Simulation summary

crystal  symmetry  method  volume of the unit cell [Å³]  number of atoms in the cell  volume per atom [Å³]
Ni2RhPt9  P4/mmm  r²SCAN  174.4  12  14.53